We ran r2SCAN on iron (Fe) (space group Fm-3m) (remark: doubtful) and found that its volume of the unit cell (4 atoms) is 39.74 Å³. We ran MACE-MPA-0 (machine-learned potential) on K5CoSeO2 (space group P4/mmm) and found that its unit cell volume (9 atoms) is 250.7 Å³ and its volume per atom is 27.85 Å³. We ran vdW-DF-C09 on Ba2Ge2AsP3 (space group C2) and found that its unit-cell volume is 415.4 Å³ and its number of formula units Z is 2. We ran PBEsol on MgZr3Ir2NiIn2 (space group Amm2) and found that its conventional cell volume is 322.3 Å³, its number of formula units Z is 2 and its volume per atom is 17.91 Å³.